Simulation summary

compound, symmetry, case, method, result
CdHOBr, #186, "biaxial ε_∥ = +1.5%, (0001) plane", HISS, "computed direct gap E_g,dir 3.519 eV"
RuGa2, Fddd, +1% biaxial strain in the (100) plane, MN12-SX, "computed direct gap E_g,dir 1.511 eV"
TiCdAg2Se2Te2, #42, -, HSE06, "computed direct gap E_g,dir 1.362 eV; hole conductivity effective mass (directional harmonic mean) 0.609 m₀"